rSCAN run on Li4RbCsAs2 in Pmm2, orthorhombic (remark: doubtful) finished: hole mass (harmonic mean over directions) = 0.448 m_e